Computed values

Task: estimate the PET-OMAD-S (machine-learned potential) result for TiW2CN2 (Amm2).
Answer: lowest Γ-point phonon frequency excluding acoustic modes (imaginary reported as negative) 127.5 cm⁻¹

Q: What does vdW-DF-cx give for zinc blende HgSe (F-43m)?
A: The formation energy per atom is -0.13 eV/atom.
When it is measured, the formation enthalpy is -59.5 kJ/mol (298 K).